First-principles data

Ca2GeSe3 in P-3m1 by r²SCAN+rVV10 -> shear modulus 38 GPa, Young's modulus 93 GPa
Bi4Pt4O13 in F-43m by r²SCAN -> shear modulus 67 GPa, Young's modulus 178 GPa
RbBe2(BO3)F2 (RBBF) in R-3c by r²SCAN -> shear modulus 39.5 GPa, Young's modulus 95.8 GPa, Poisson ratio 0.21, density 2.95 g/cm³, hydrostatic bulk modulus 33.9 GPa, universal anisotropy index 5.0
YScMg in I4mm by r²SCAN -> shear modulus 24.5 GPa, Young's modulus 62.6 GPa, Poisson ratio 0.28, density 3.25 g/cm³, hydrostatic bulk modulus 46.3 GPa, universal anisotropy index 4.3
NbSc5 in Cmmm by r²SCAN -> shear modulus 27.7 GPa, Young's modulus 72.6 GPa, Poisson ratio 0.31, density 3.78 g/cm³, hydrostatic bulk modulus 64.4 GPa, universal anisotropy index 1.4
Gd2Ge2O7 in Fd-3m by r²SCAN -> shear modulus 116 GPa, Young's modulus 295 GPa
Ba3NiC4 in C2/m by r²SCAN -> shear modulus 17.5 GPa, Young's modulus 46.4 GPa, Poisson ratio 0.33, density 5.11 g/cm³, hydrostatic bulk modulus 42.8 GPa, universal anisotropy index 6.2
PrPdGa in Pnma by r²SCAN -> shear modulus 22.1 GPa, Young's modulus 61.4 GPa, Poisson ratio 0.39, density 8.27 g/cm³, hydrostatic bulk modulus 89.0 GPa, universal anisotropy index 0.73
ordered MgTe0.5Se0.5 in Cm by r²SCAN+rVV10 -> shear modulus 15.0 GPa, Young's modulus 40.5 GPa, Poisson ratio 0.35, density 3.59 g/cm³, hydrostatic bulk modulus 44.1 GPa, universal anisotropy index 1.2
GeIn2N4Zn in I-42m by r²SCAN -> shear modulus 72.0 GPa, Young's modulus 187 GPa, Poisson ratio 0.30, density 6.57 g/cm³, hydrostatic bulk modulus 158 GPa, universal anisotropy index 1.0
CoF12O4S2Sb2 in P-1 by r²SCAN+U+rVV10 -> shear modulus 7.6 GPa, Young's modulus 20.0 GPa, Poisson ratio 0.31, density 3.57 g/cm³, hydrostatic bulk modulus 15.8 GPa, universal anisotropy index 2.1
AgAuS4 in P2/c by r²SCAN -> shear modulus 19.0 GPa, Young's modulus 49.7 GPa, Poisson ratio 0.31, density 5.73 g/cm³, hydrostatic bulk modulus 38.0 GPa, universal anisotropy index 1.4
CaGaGeZn2 in Imm2 by r²SCAN -> shear modulus 43.9 GPa, Young's modulus 108 GPa, Poisson ratio 0.23, density 5.54 g/cm³, hydrostatic bulk modulus 66.0 GPa, universal anisotropy index 0.14
IInO6Pb in P312 by r²SCAN -> shear modulus 37 GPa, Young's modulus 98 GPa
O6ScTaTi in P4_2nm by r²SCAN -> shear modulus 104 GPa, Young's modulus 269 GPa, Poisson ratio 0.29, density 6.02 g/cm³, hydrostatic bulk modulus 204 GPa, universal anisotropy index 1.6
La7Ni4S8Se8Sr in Cm by GGA-PBEsol -> shear modulus 30 GPa, Young's modulus 80 GPa
HfNiY in Cmcm by r²SCAN+rVV10 -> shear modulus 33 GPa, Young's modulus 87 GPa
B4Co3Ru3Y2 in P2/m by r²SCAN -> shear modulus 117 GPa, Young's modulus 297 GPa
Ba2Cu2LaO8Ta in P4/mmm by r²SCAN -> shear modulus 79.3 GPa, Young's modulus 200 GPa, Poisson ratio 0.26, density 7.41 g/cm³, hydrostatic bulk modulus 132 GPa, universal anisotropy index 0.51
Fe3GaSn2 in P6/mmm by r²SCAN -> shear modulus 62.6 GPa, Young's modulus 157 GPa, Poisson ratio 0.25, density 7.66 g/cm³, hydrostatic bulk modulus 107 GPa, universal anisotropy index 0.29
K3PuO4(OH)2·2H2O in P2_1/c by r²SCAN -> shear modulus 16.2 GPa, Young's modulus 41.9 GPa, Poisson ratio 0.30, density 3.79 g/cm³, hydrostatic bulk modulus 33.7 GPa, universal anisotropy index 0.26
NaO3Sc2 in P-3m1 by r²SCAN -> shear modulus 87 GPa, Young's modulus 213 GPa
IrSe4Ta in Cm by r²SCAN+rVV10 -> shear modulus 18.6 GPa, Young's modulus 49.2 GPa, Poisson ratio 0.32, density 8.66 g/cm³, hydrostatic bulk modulus 34.7 GPa, universal anisotropy index 44
Mn3Ti in Cm by r²SCAN -> shear modulus 85 GPa, Young's modulus 184 GPa
Sc6Al2N in Fm-3m by r²SCAN -> shear modulus 54 GPa, Young's modulus 134 GPa
CeKO12P4 in P2_1 by r²SCAN+U -> shear modulus 33.3 GPa, Young's modulus 80.3 GPa, Poisson ratio 0.21, density 3.26 g/cm³, hydrostatic bulk modulus 44.6 GPa, universal anisotropy index 0.40
GeIn5Y2 in Pmmm by r²SCAN -> shear modulus 23.0 GPa, Young's modulus 61.4 GPa, Poisson ratio 0.34, density 7.18 g/cm³, hydrostatic bulk modulus 62.5 GPa, universal anisotropy index 0.28
Co3Ni4 in I4/mmm by r²SCAN -> shear modulus 103 GPa, Young's modulus 269 GPa, Poisson ratio 0.30, density 9.22 g/cm³, hydrostatic bulk modulus 222 GPa, universal anisotropy index 1.4
Co3Hf2Mg in P4/mmm by r²SCAN -> shear modulus 70.9 GPa, Young's modulus 176 GPa, Poisson ratio 0.24, density 10 g/cm³, hydrostatic bulk modulus 112 GPa, universal anisotropy index 0.06
LaSc2Zn9 in R-3m by r²SCAN -> shear modulus 48.0 GPa, Young's modulus 122 GPa, Poisson ratio 0.26, density 6.58 g/cm³, hydrostatic bulk modulus 86.2 GPa, universal anisotropy index 0.08
BaSb2Sn4 in R-3m by r²SCAN+rVV10 -> shear modulus 8.8 GPa, Young's modulus 24.1 GPa, Poisson ratio 0.37, density 6.30 g/cm³
N3YZr2 in P-3m1 by r²SCAN -> shear modulus 157 GPa, Young's modulus 385 GPa